NaY(CO3)F2 (Pnma) by r2SCAN meta-GGA (remark: without LO-TO splitting) -> maximum zone-center phonon frequency (no LO-TO splitting) 1561 1/cm
Cr4Al11 (P-1) by r2SCAN meta-GGA -> calculated E_gap 0.00 eV
AuSb(110) surface (Fm-3m), 4.0 Å thin film by DFT-LDA (remark: doubtful: it includes the strain energy of another functional's geometry) -> specific surface energy 0.89 J m-2
TaVO4 (I4_1md) by PBEsol+U -> high-frequency dielectric constant ε∞ 6.72, ε_ion 35.1, refractive index n 2.59, double refraction 0.029, reflectance R (hν < Eg) 0.197, αel 10.4 Å³ per formula unit
Cu9Au2Ge (P4/mmm) by r2SCAN meta-GGA -> distance between nearest copper atoms 2.57 Å, minimum copper–germanium bond distance d_min 2.57 Å, minimum copper–gold bond distance d_min 2.63 Å
MgPbP2 (I-42d) by GAM -> bulk modulus B0 48 GPa
ordered Ag2Te0.5Se0.5 (Amm2) by r2SCAN meta-GGA -> absorptive part of the interband relative permittivity at 0.5 eV 5.6, absorptive part of the interband relative permittivity at 0.75 eV 5.5, absorptive part of the interband relative permittivity at 1 eV 5.8, absorptive part of the interband relative permittivity at 1.25 eV 8.8, absorptive part of the interband relative permittivity at 1.5 eV 10, absorptive part of the interband relative permittivity at 2 eV 7.4
YbSi2(10-11)/K2PtS2(011) stack by r²SCAN+rVV10 (remark: this method failed a lab check: work of separation) -> ideal work of separation (W_sep) 0.40 J m-2